Calculated properties

V(C$_4$O$_4$)(OH)·3H$_2$O [P-1, #2]; r2SCAN+U+rVV10; unit cell volume (40 atoms): 376.8 Å³
Cu3O4 [P4/m]; r2SCAN; unit cell volume: 87.29 Å³; number of formula units Z: 1
rubidium copper nickel chloride (Rb$_2$CuNiCl$_6$) [P-3m1, #164]; r2SCAN; unit cell volume: 247.7 Å³; number of formula units Z: 1; volume per atom: 24.77 Å³
calcium vanadium oxide (CaVO$_3$) [Pnma, #62]; r2SCAN; unit cell volume: 275.6 Å³; number of atoms in the cell: 20; volume per atom: 13.78 Å³
BeCN$_2$ [Pnma, #62]; r2SCAN; unit cell volume (16 atoms): 151.4 Å³
Ba-Ir-Pb compound BaIrPb [P4/nmm, #129]; PET-OMat-S (machine-learned potential) (remark: doubtful: it relaxed to a cell whose proportions differ from the given one's by over 8%); unit cell volume: 184.3 Å³; number of atoms in the cell: 6
lithium lanthanum yttrium phosphide (Li$_6$LaYP$_4$) [P2/m, #10]; SevenNet-0+D3(BJ) (machine-learned potential); unit cell volume (12 atoms): 193.3 Å³
calcium palladium phosphide (CaPdP) [P6$_3$/mmc, #194]; rev-vdW-DF2; unit cell volume (6 atoms): 118.4 Å³
scandium indium gallium oxide (ScInGa$_2$O$_6$) [R3, #146]; PBEsol; unit cell volume (hexagonal axes): 327.7 Å³; number of atoms in the cell: 30; volume per atom: 10.92 Å³
manganese niobium selenide (MnNb$_3$Se$_6$) [P6$_3$22, #182]; r2SCAN; unit cell volume (20 atoms): 420.8 Å³; volume per atom: 21.04 Å³
ZrCl4 [P2/c]; PBE; unit cell volume (10 atoms): 357.8 Å³
orthorhombic ZnGeN2 [Pna21]; PET-MAD-S 1.6 (machine-learned potential); unit cell volume (Z = 4): 181.5 Å³
Eu2H3I [P-3m1]; SevenNet-l3i5 (machine-learned potential); unit cell volume (6 atoms): 112.9 Å³
lead zinc selenide (PbZnSe$_2$) [R3m, #160]; PET-OMat-S (machine-learned potential); unit cell volume (hexagonal axes): 371.7 Å³; number of atoms in the cell: 12; volume per atom: 30.97 Å³
barium lead oxide (BaPbO$_2$) [Pma2, #28]; MACE-MPA-0 (machine-learned potential); unit cell volume (8 atoms): 168.3 Å³
ordered In$_{0.6}$Al$_{0.4}$P [R3m, #160]; r2SCAN; unit cell volume (hexagonal axes): 705.6 Å³; number of atoms in the cell: 30
ordered Ga$_{0.4}$Al$_{0.6}$N [R3m, #160]; r2SCAN; unit cell volume (hexagonal axes): 324.2 Å³; number of atoms in the cell: 30
KEuGeS$_4$ [P2$_1$, #4]; HSE06+D3; unit cell volume (14 atoms): 340.6 Å³; volume per atom: 24.33 Å³
Ca-Ir-Al compound Ca$_2$Ir$_2$Al [Immm, #71]; PET-OMat-S (machine-learned potential); unit cell volume (Z = 2): 207.9 Å³
Cs2CuF4 [Cmce]; r2SCAN; unit cell volume: 546.3 Å³; number of formula units Z: 4; volume per atom: 19.51 Å³
thorium protactinium oxide (ThPa$_4$O$_{10}$) [R-3m, #166]; r2SCAN; unit cell volume (hexagonal axes): 618.3 Å³; number of formula units Z: 3; volume per atom: 13.74 Å³
Al$_3$PAs$_2$ [Imm2, #44]; PET-MAD-S 1.6+D3(BJ) (machine-learned potential); unit cell volume (12 atoms): 261.4 Å³
CuNbO2(CO3) [Pccn]; r2SCAN; unit cell volume (Z = 8): 748.8 Å³; volume per atom: 11.70 Å³
indium gallium arsenide (In$_4$GaAs$_5$) [Imm2, #44]; r2SCAN; unit cell volume: 545.5 Å³; number of formula units Z: 2